r²SCAN+rVV10 predicts that C11H14AuCl4NOS in P-1 has an electron mass (at 30° from [111]) of 13 m_e and an electron mass (at 5° from [1−10]) of 44 m_e. r²SCAN+rVV10 predicts that MgSbSe$_2$Br in #12 has an electron mass (along b) of 0.16 m_e, an electron mass (at 8° from c) of 0.70 m_e and an electron mass (at 8° from the normal to the bc plane) of 2.2 m_e.